hexagonal NaAuTe (space group P6$_3$/mmc), element: Na
functional: r²SCAN+rVV10
lowest frequency by r2SCAN with dispersion forces among the optical phonons at the zone's centre and the waves that double the cell: -13 cm⁻¹